DFT-PBEsol predicts that wolframite InTaO4 (P2/c) has an isotropic shear modulus of 71.0 GPa, an isotropic Young's modulus of 188 GPa, an isotropic Poisson's ratio of 0.326, an elastic constant C11 of 257 GPa, an elastic constant C12 of 152 GPa and an elastic constant C13 of 149 GPa.
DFT-r2SCAN gives Ca2Mg(BO3)2 (C2/m) (calculated at 600 K) a frequency below which heat is carried (50%) of 109 cm-1 and a frequency below which heat is carried (90%) of 404 cm-1.
r2SCAN+rVV10 gives C12H14O3 (P-1) a hole mass (at 16° from the normal to the ac plane) of 3.4 m_e and a hole mass (at 10° from a) of 12 m_e.
DFT-HSE06 predicts that AgNa2Cl3 (P-3m1) has a theoretical smallest direct gap of 4.391 eV, a hole mass (harmonic mean over directions) of 1.745 m_e, a shear modulus (Hill average) of 11.13 GPa, a Young's modulus (Hill average) of 29.70 GPa, an elastic constant C11 of 45.90 GPa and an elastic constant C12 of 21.95 GPa.
r2SCAN with HSE06 band edges gives La on the Y site (LaY) in YAG (Y3Al5O12) (Ia-3d) (under the most favorable growth conditions for the defect) (remark: further charges may be stable) a formation energy with Fermi level at valence band top (charge 0) of 0.65 eV.
DFT-r2SCAN gives YBi2O4I (P4/mmm) an electrons per atom (filled shells, O 2p) of 5.0, a band centre from the valence band top (filled shells, O 2p) of -2.74 eV, an electrons per atom (filled shells, I 5p) of 5.5 and a band centre from the valence band top (filled shells, I 5p) of -1.50 eV.
r2SCAN+rVV10 predicts that Ge2SeI2 (R-3m) has a theoretical band gap of 1.16 eV.
r2SCAN+rVV10 predicts that Zr2GaTe (Cmcm) has an absorption of a small sphere in water (400 to 700 nm) of 14 μm²/μm³ and an absorption of a small sphere in water (700 to 1350 nm) of 6.0 μm²/μm³.
r2SCAN+U gives K6Na2MnW6O24·12H2O (R-3m) a sizes of spin moments (with spin-orbit coupling, Mn) of 2.74 μB and a net spin moment (with spin-orbit coupling) of 3.00 μB per formula unit.
optB88-vdW predicts that La2AgSi (Fm-3m) has a lowest optical phonon at the zone centre (negative if imaginary) of 79.49 cm⁻¹.
DFT-r2SCAN predicts that LaMgPd (P-62m) has a percent change of axes for 1 percent of volume (a) of 0.39 and a percent change of axes for 1 percent of volume (c) of 0.22.
DFT-HSE06 predicts that Dy on the Cd site (DyCd) in ordered Cd0.2Zn0.8O (I-4m2) (remark: 4f levels left out) has a transition level above valence band (+1/0) of 1.86 eV and a transition level below conduction band (+1/0) of 0.02 eV.
r2SCAN+U gives TiTaO4 (I41md) (at 300 K) a frequency below which heat is carried in 100 nm grains (50%) of 97 cm-1 and a frequency below which heat is carried in 100 nm grains (90%) of 277 cm-1.
DFT-r2SCAN predicts that LaCrGe3 (P6_3/mmc) has a field gradient Vzz (La) of 3.24 ×10²¹ V/m², a field gradient's asymmetry (La) of 0.00, a quadrupole coupling size (La) of 16.1 MHz, a highest NQR line (La) of 3.45 MHz, a field gradient Vzz (Cr) of -1.30 ×10²¹ V/m² and a field gradient's asymmetry (Cr) of 0.00.
r2SCAN+rVV10 predicts that In2Ge2Te5 (P2_1/m) has a net moment of 0.00 μB per atom.
DFT-r2SCAN predicts that Mg8Pd2Ga (Cm) has a unscreened plasma energy of free electrons of 5.16 eV, a least unscreened plasma energy over polarisations of 4.36 eV, a lowest plasmon of 11.90 eV, a plasmonic quality −ε1/ε2 at 633 nm of 0.87, a sunlight absorbed by an opaque piece of 24 % and a daylight through a 10 nm film of 21 %.
DFT-r2SCAN gives IrAsS (Pca2_1) (calculated at 300 K) a median free path (heat carriers) of 200 nm, a median speed (heat carriers) of 3.1 km/s and a median lifetime (heat carriers) of 60 ps.
DFT-r2SCAN gives LaCuAlSi2 (I-4m2) an electrons per atom (filled shells, Al 3p) of 2.0, a band centre from the Fermi level (filled shells, Al 3p) of -4.80 eV, an electrons per atom (filled shells, Si 3p) of 3.0 and a band centre from the Fermi level (filled shells, Si 3p) of -3.68 eV.
PET-OMat-S (machine-learned potential) gives Ag4Se3S (Pm) an energy of formation of -0.02 eV per atom.
DFT-HSE06 gives the N–N complex (NO–NO) in monoclinic HfO2 (P2_1/c) (remark: N_O–N_O(+6) may not be converged) a binding energy (positive if they attract) (N_O(+2) + N_O(+4) → N_O–N_O(+6)) of 1.48 eV.
DFT-PBEsol predicts that La4SnPbGe4 (P4/m) has a volume of 25.8 Å³ per atom.
B3LYP predicts that Ag2CdSiS2Se2 (C2) has a theoretical band gap of 2.03 eV.
r2SCAN with HSE06 band edges predicts that a missing As atom (VAs) in MgGeAs2 (I-42d) has an emission width at 300 K (electron capture at charge 0) of 0.23 eV.
DFT-r2SCAN predicts that the (041) surface of Ho2ReB6 (Pbam) (ending in B over 2 B) has an outer atoms move out from slab middle (B) of -0.32 Å.